Calculated properties

1. Sr3Al3N5 in P-1, no. 2: r²SCAN, harmonic, at constant volume r2SCAN harmonic phonon heat capacity at 298 K 204 J/(mol K)
2. TbRhSn in P-62m, no. 189: r²SCAN, harmonic, at constant volume r2SCAN harmonic phonon heat capacity at 298 K 72.9 J/(mol K)
3. Mn3Co2RuAs3 in Amm2, no. 38: r²SCAN, harmonic, at constant volume r2SCAN harmonic phonon heat capacity at 298 K 209.7 J/(mol K)
4. Ti2Ge2N in P63/mmc, no. 194: r²SCAN, harmonic, at constant volume r2SCAN harmonic phonon heat capacity at 298 K 106.0 J/(mol K)
5. CsLa2Ir2Si7 in Cmcm, no. 63: r²SCAN, harmonic, at constant volume r2SCAN harmonic phonon heat capacity at 298 K 274 J/(mol K)
6. β-Ge3N4 in P63/m: r²SCAN, harmonic, at constant volume r2SCAN harmonic phonon heat capacity at 298 K 114.1 J/(mol K)
7. NaCd2InTe4 in I-42m: r²SCAN+rVV10, harmonic, at constant volume r2SCAN harmonic phonon heat capacity at 298 K 193.6 J/(mol K)
8. ReAl12 in Im-3, no. 204: r²SCAN, harmonic, at constant volume r2SCAN harmonic phonon heat capacity at 298 K 287 J/(mol K)
9. boron monosulfide (BS) in P-3m1, no. 164: r²SCAN+rVV10, harmonic, at constant volume r2SCAN harmonic phonon heat capacity at 298 K 31.4 J/(mol K)
10. Zn3Si7P6 in I-43m, no. 217: r²SCAN, harmonic, at constant volume r2SCAN harmonic phonon heat capacity at 298 K 328 J/(mol K)
11. double perovskite Ba2ScNbO6: r²SCAN, harmonic, at constant volume r2SCAN harmonic phonon heat capacity at 298 K 205 J/(mol K)
12. Hg2CdTe2Se in Cmc21, no. 36: r²SCAN+rVV10, harmonic, at constant volume r2SCAN harmonic phonon heat capacity at 298 K 146.4 J/(mol K)